DFT results

- OsLuB<sub>2</sub> in Pnma: r²SCAN bulk modulus 230 GPa
- InAg<sub>5</sub>Mg<sub>3</sub> in P6<sub>3</sub>/mcm: r²SCAN interband ε2 (3 eV) 6.8, interband ε2 (5 eV) 2.3
- ScCoTe in F-43m: r²SCAN bulk modulus 121 GPa
- CoFeVSi in F-43m: GGA-PBEsol formation energy -0.5 eV/atom